formula & symmetry & method & result & measured \\
\hline
CoGa₅Ti & P4/mmm, #123 & r²SCAN & plasma energy ħω_p 4.8 eV; rms electron speed at E_F 0.60 ×10⁶ m/s; logarithmic moment ω_ln of the Eliashberg function 17 meV; root-mean-square phonon energy ħω_2 weighted by electron–phonon coupling 20 meV; electron-phonon coupling constant λ times mean square phonon energy 160 meV²; phonon energy at which the cumulative electron-phonon coupling λ(ω) reaches half its total 18 meV & - \\
Ge₃Sc₅ & P6₃/mcm, #193 & r²SCAN & plasma energy ħω_p 1.7 eV; rms electron speed at E_F 0.20 ×10⁶ m/s; density of states at the Fermi level for both spins 0.58 per eV per atom; EPC constant λ 0.22; electron–phonon transport coupling constant λ_tr 0.25; phonon energy ħω where cumulative λ_tr(ω) reaches λ_tr/2 21 meV & - \\
orthorhombic CW₂ & - & r²SCAN & plasma energy ħω_p 5.1 eV; rms electron speed at E_F 0.51 ×10⁶ m/s; logarithmic moment ω_ln of the Eliashberg function 18 meV; root-mean-square phonon energy ħω_2 weighted by electron–phonon coupling 32 meV; electron-phonon coupling constant λ times mean square phonon energy 770 meV²; phonon energy at which the cumulative electron-phonon coupling λ(ω) reaches half its total 16 meV & - \\
Bi₄Sc₅Se & I4/mmm, #139 & r²SCAN & ω_p (E ∥ a) 2.9 eV; Drude plasma energy ħω_p in the c direction 1.8 eV & - \\
Hf & P6₃/mmc, #194 & r²SCAN & plasma energy ħω_p 4.4 eV; rms electron speed at E_F 0.41 ×10⁶ m/s; density of states at the Fermi level for both spins 1.01 per eV per atom; EPC constant λ 0.79; electron–phonon transport coupling constant λ_tr 0.86; phonon energy ħω where cumulative λ_tr(ω) reaches λ_tr/2 12 meV & Hf (hcp, P63/mmc): electron–phonon coupling constant 0.41 (by McMillan's formula, from Tc and Debye temperature with mu* = 0.17) \\
N₈TaTi₇ & Fm3̄m, #225 & r²SCAN & plasma energy ħω_p 7.8 eV; rms electron speed at E_F 0.74 ×10⁶ m/s; logarithmic moment ω_ln of the Eliashberg function 29 meV; root-mean-square phonon energy ħω_2 weighted by electron–phonon coupling 37 meV; electron-phonon coupling constant λ times mean square phonon energy 1300 meV²; phonon energy at which the cumulative electron-phonon coupling λ(ω) reaches half its total 25 meV & - \\
Ta4AlC3 & P63/mmc & r²SCAN & plasma energy ħω_p 3.5 eV; rms electron speed at E_F 0.42 ×10⁶ m/s; density of states at the Fermi level for both spins 0.34 per eV per atom; EPC constant λ 0.55; electron–phonon transport coupling constant λ_tr 0.57; phonon energy ħω where cumulative λ_tr(ω) reaches λ_tr/2 20 meV & - \\
B₂Rh₂Sr & Fddd, #70 & r²SCAN & plasma energy ħω_p 2.3 eV; rms electron speed at E_F 0.43 ×10⁶ m/s; logarithmic moment ω_ln of the Eliashberg function 27 meV; root-mean-square phonon energy ħω_2 weighted by electron–phonon coupling 39 meV; electron-phonon coupling constant λ times mean square phonon energy 310 meV²; phonon energy at which the cumulative electron-phonon coupling λ(ω) reaches half its total 28 meV & - \\
Al₇Cu₁₆Er₆ & Fm3̄m, #225 & r²SCAN & plasma energy ħω_p 2.3 eV; rms electron speed at E_F 0.29 ×10⁶ m/s; logarithmic moment ω_ln of the Eliashberg function 15 meV; root-mean-square phonon energy ħω_2 weighted by electron–phonon coupling 19 meV; electron-phonon coupling constant λ times mean square phonon energy 110 meV²; phonon energy at which the cumulative electron-phonon coupling λ(ω) reaches half its total 14 meV & - \\
HfGeS & P4/nmm & PBEsol + SOC & plasma energy ħω_p 3.0 eV; rms electron speed at E_F 0.59 ×10⁶ m/s; logarithmic moment ω_ln of the Eliashberg function 20 meV; root-mean-square phonon energy ħω_2 weighted by electron–phonon coupling 23 meV; electron-phonon coupling constant λ times mean square phonon energy 91 meV²; phonon energy at which the cumulative electron-phonon coupling λ(ω) reaches half its total 20 meV & - \\
NbPdSi & Pnma, #62 & r²SCAN & ω_p (E ∥ a) 2.8 eV; ħω_p,b 2.7 eV; Drude plasma energy ħω_p in the c direction 2.9 eV & - \\
D022 Ni₃Ta & I4/mmm, #139 & r²SCAN & ω_p (E ∥ a) 4.5 eV; Drude plasma energy ħω_p in the c direction 4.1 eV & - \\
AlB2-type B₂Mn & - & PBEsol & plasma energy of the carriers of each spin 2.2 eV; density of states at the Fermi level per spin 0.071 per eV per atom; λ_ep in each spin channel 0.23; transport EPC parameter in each spin channel 0.27 & - \\
YIr3B2 & P6/mmm & r²SCAN & ω_p (E ∥ a) 3.4 eV; Drude plasma energy ħω_p in the c direction 5.9 eV & - \\
Ge₄La₃Pd₄ & Immm, #71 & r²SCAN & ω_p (E ∥ a) 4.0 eV; ħω_p,b 3.5 eV; Drude plasma energy ħω_p in the c direction 2.6 eV & - \\